Simulation summary

Formula; Symmetry; Functional; ρ(300 K) [μΩ·cm]
ordered Zr0.5Ti0.5N; R-3m, no. 166; r2SCAN; 20.0